Calculated properties

PBE gives HfZrGeSiO8 in I-4 a volume of the unit cell (24 atoms) of 248.8 Å³ and a volume per atom of 10.37 Å³.

PBEsol predicts that tantalum vanadium chromium carbide (TaVCrC2) in R3m has a volume of the unit cell (hexagonal axes) of 157.0 Å³ and a number of atoms in the cell of 15.